We ran DFT (r2SCAN) on Ga<sub>4</sub>Cu<sub>2</sub>La<sub>3</sub> (C2/m) and found that its hull distance is 49 meV atom⁻¹, its cohesive energy per atom is 4.00 eV atom⁻¹, its electronic DOS g(E<sub>F</sub>) is 0.64 per eV per atom, its unrenormalised electronic heat capacity coefficient is 13.50 mJ/(mol K²) and its ρ<sub>calc</sub> is 6.71 g/cm^3.

We ran DFT (r2SCAN) on SrNb4O6 (P4/mmm) and found that its hull distance is 5 meV atom⁻¹, its cohesive energy per atom is 6.69 eV atom⁻¹, its electronic DOS g(E<sub>F</sub>) is 0.21 per eV per atom, its unrenormalised electronic heat capacity coefficient is 5.4 mJ/(mol K²) and its ρ<sub>calc</sub> is 6.54 g/cm^3.